Simulation summary

rhombohedral GeLa2Te (No. 160) / r²SCAN shifted to the HSE06 gap + spin-orbit coupling / calculated absorption onset energy minus bandgap 0.00 eV / lowest photon energy with direct absorption coefficient α_dir ≥ 10 μm⁻¹ 0.91 eV / α_direct at λ = 589 nm 25 per μm / theoretical maximum power conversion efficiency of a 0.5 μm thick solar cell from direct absorption 3.0 %
monoclinic NiO6Pd2Se (No. 15) / r²SCAN+U shifted to the HSE06 gap / calculated absorption onset energy minus bandgap 0.03 eV / lowest photon energy with direct absorption coefficient α_dir ≥ 10 μm⁻¹ 1.39 eV / theoretical maximum power conversion efficiency of a 0.5 μm thick solar cell from direct absorption 29.3 %